DFT results

According to r²SCAN, NiCoRu<sub>2</sub>Si<sub>8</sub> [Cm] has a cell volume of 325.0 Å³ and a number of formula units Z of 2.
According to r²SCAN, Si<sub>7</sub>O<sub>23</sub>B<sub>6</sub> [P1] has a cell volume of 1184 Å³ and a number of atoms in the cell of 72.
According to r²SCAN, Be<sub>10</sub>Mg<sub>3</sub>N<sub>8</sub> [P-3m1] has a cell volume (21 atoms) of 159.2 Å³.
According to r²SCAN, GaZr<sub>3</sub>Hf<sub>2</sub> [P4/mmm] has a cell volume (6 atoms) of 129.9 Å³.